- chalcopyrite silver aluminum disulfide: DFT-r2SCAN volume of the unit cell (16 atoms) 339.8 Å³
- OsTeSe (P213): DFT-r2SCAN volume of the unit cell 239.9 Å³, number of atoms in the cell 12
- lithium tetrahydroborate (No. 160): DFT-r2SCAN volume of the unit cell (hexagonal axes) 165.6 Å³, number of formula units Z 3, volume per atom 9.200 Å³
- scandium copper aluminum oxide ScCu3Al2O6 (No. 12): DFT-PBEsol volume of the unit cell (24 atoms) 257.7 Å³
- ZrPtNi2Pd2 (Imm2): DFT-HSE06 volume of the unit cell 172.4 Å³, number of atoms in the cell 12
- RhAsSe (P213): PET-MAD-S 1.6 (machine-learned potential) volume of the unit cell (12 atoms) 212.4 Å³, volume per atom 17.70 Å³
- Ca3Al2S5Se (No. 146): DFT-HSE06 volume of the unit cell (hexagonal axes, Z = 3) 844.4 Å³
- calcium ruthenium carbide CaRu2C2 (No. 70): DFT-PBEsol volume of the unit cell (40 atoms) 529.3 Å³, volume per atom 13.23 Å³
- In4GaPSb4 (No. 8): DFT-PBE volume of the unit cell 657.5 Å³, number of formula units Z 2
- gallium aluminum phosphide GaAl2P3 (No. 119): GFN1-xTB (tight binding) volume of the unit cell (Z = 2) 261.1 Å³
- strontium silver tin oxide SrAg2SnO4 (No. 7): DFT-r2SCAN volume of the unit cell (80 atoms) 1202 Å³
- magnesium cadmium beryllium sulfide MgCd2BeS4 (No. 6): DFT-PBEsol volume of the unit cell 169.9 Å³, number of atoms in the cell 8, volume per atom 21.24 Å³
- Cu2MgGeTe4 (No. 82): mBEEF volume of the unit cell 452.8 Å³, number of formula units Z 2
- Cs2LiPO4 (No. 36): DFT-HSE06 volume of the unit cell 580.2 Å³, number of formula units Z 4
- metacinnabar (mercuric sulfide): DFT-PBEsol volume of the unit cell 204.2 Å³, number of atoms in the cell 8
- Y2SiSe (No. 123): DFT-PBEsol volume of the unit cell (Z = 1) 93.88 Å³, volume per atom 23.47 Å³